First-principles data

Crystal; Symmetry; Method; Result
LuCuAs2; P4/nmm; r2SCAN; "cell volume V 143.1 Å³; number of atoms in the cell 8"
InCdAg₆; P4/mmm; r2SCAN; "unit-cell volume (Z = 1) 145.1 Å³; volume per atom 18.14 Å³"
Zn₂MnPbBaAs₂O₂; I4mm; r2SCAN; "unit cell volume (18 atoms) 335.9 Å³; volume per atom 18.66 Å³"
AgBa₂BSe₄; Fddd; r2SCAN+rVV10; "unit cell volume 1728 Å³; number of formula units Z 8; volume per atom 27.00 Å³"
Hf2Ta5Ge2C6; R-3m; r2SCAN+rVV10; "cell volume V (hexagonal axes) 577.4 Å³; number of atoms in the cell 45"
Zn₃Zr₂Si; Pmm2; SevenNet-0 (machine-learned potential); "unit cell volume 103.7 Å³; number of formula units Z 1; volume per atom 17.29 Å³"
MnN₂H₆S; Imm2; r2SCAN+rVV10; conventional cell volume (20 atoms) 205.8 Å³
Sr2AlTaO6; C2/m; PBEsol; "conventional cell volume 236.1 Å³; number of formula units Z 2"
MnFeTe2; Pmma; r2SCAN+rVV10; volume of the unit cell (8 atoms) 182.4 Å³
Ga₄Ca; C2/m; PBE; "cell volume V 207.2 Å³; number of formula units Z 2"
Al₁₆Ir₉La₂; Immm; r2SCAN; unit cell volume (54 atoms) 876.4 Å³
SrHg₄As₂; R3̄m; LAK; "volume of the conventional unit cell (hexagonal axes) 589.3 Å³; number of atoms in the cell 21"